r2SCAN+rVV10 run on BeAl₂Po₄ (space group I4̄, #82) finished: cell volume (14 atoms) = 440.4 Å³
DFT (LDA) run on plumbous oxide (PbO) (space group Cmce, #64) finished: conventional cell volume = 283.7 Å³, number of formula units Z = 8
r2SCAN+rVV10 run on HfWN (space group P4/nmm) finished: cell volume V (6 atoms) = 78.75 Å³
DFT (PBEsol) run on Zn₃Hg₃Se₅Te (space group P3m1, #156) finished: volume of the unit cell = 317.9 Å³, number of atoms in the cell = 12
TM run on cadmium aluminum hydride (CdAlH₅) (space group Immm, #71) finished: unit cell volume = 144.6 Å³, number of formula units Z = 2
DFT (PBEsol) run on rocksalt burnt lime (space group Fm3̄m, #225) finished: cell volume V (Z = 4) = 108.3 Å³, volume per atom = 13.54 Å³
DFT (r2SCAN) run on intermetallic Ir₂CuAl₄ (space group R3̄m, #166) finished: unit cell volume (hexagonal axes) = 306.8 Å³, number of atoms in the cell = 21, volume per atom = 14.61 Å³
DFT (r2SCAN) run on Cs₅AuO₂Se (space group P4/mmm, #123) finished: volume of the unit cell (Z = 1) = 337.5 Å³
vdW-DF3-opt2 run on TiMoGe2Si2 (space group F222) finished: volume of the unit cell = 351.7 Å³, number of atoms in the cell = 24
SevenNet-0 (machine-learned potential) run on intermetallic TaV₃Au₈ (space group Immm, #71) finished: unit-cell volume = 419.7 Å³, number of atoms in the cell = 24
DFT (r2SCAN) run on thulium nickel germanide (TmNi₆Ge₆) (space group Immm, #71) finished: unit cell volume = 350.5 Å³, number of atoms in the cell = 26
PET-OMAD-S (machine-learned potential) run on intermetallic NbTaMo₄ (space group Cmm2, #35) finished: cell volume = 191.9 Å³, number of atoms in the cell = 12